Simulation summary

Formula, Symmetry, Functional, Remark, Result
Bi2Sb2Se3Te3, C2/m, PBE+D3(BJ), -, unit-cell volume (20 atoms) 609.3 Å³; volume per atom 30.46 Å³
D022 titanium trialuminide, -, MEAM (force field), doubtful: it relaxed to a cell whose proportions differ from the given one's by over 8%, unit cell volume (Z = 2) 131.2 Å³; volume per atom 16.40 Å³
ordered Bi₂Te₁.₅Se₁.₅, R3m, r2SCAN+D4, -, unit cell volume (hexagonal axes) 968.7 Å³; number of atoms in the cell 30; volume per atom 32.29 Å³
potassium lead copper bromide K₂PbCu₂Br₆, C2/m, r2SCAN+rVV10, -, unit cell volume 699.8 Å³; number of formula units Z 2; volume per atom 31.81 Å³
molybdenum rhenium iridium germanide MoReIrGe, F4̄3m, DFT-PBEsol, -, unit cell volume 233.8 Å³; number of formula units Z 4
A15 trivanadium silicide, Pm3̄n, DFT-r2SCAN, -, volume of the conventional unit cell 102.4 Å³; number of atoms in the cell 8
Pd-Ag-Au compound Pd₄Ag₃Au, R3̄m, HISS, -, "cell volume (hexagonal axes, 24 atoms) 388.5 Å³; volume per atom 16.19 Å³"
Lu-Ni-In compound Lu₂Ni₂In, P4/mbm, DFT-r2SCAN, -, conventional cell volume 185.6 Å³; number of formula units Z 2
Hf2Co3Si4, P21/c, DFT-PBEsol, -, conventional cell volume 232.5 Å³; number of atoms in the cell 18
ordered Hf₀.₂₅Ti₀.₇₅C, C2/m, DFT-r2SCAN, -, cell volume V 172.4 Å³; number of atoms in the cell 16
CaPdN, P4/mmm, r2SCAN-L, -, cell volume V 48.97 Å³; number of atoms in the cell 3
Ir₂AgPt₃Ni₂Al₈, Amm2, DFT-PBEsol, -, conventional cell volume (32 atoms) 437.7 Å³
SnPbSe₄O₁₂, P1̄, PBEsol+D3(BJ), -, unit-cell volume (Z = 1) 269.9 Å³
Ca2CrTc2O12, C2/c, DFT-r2SCAN, -, conventional cell volume 943.2 Å³; number of atoms in the cell 68; volume per atom 13.87 Å³
AlGaO3, Cm, PBE+D3(BJ), -, unit cell volume (Z = 4) 203.2 Å³
Sc₂AsPS₈, P1, vdW-DF3-opt1, -, unit-cell volume (Z = 1) 260.8 Å³; volume per atom 21.73 Å³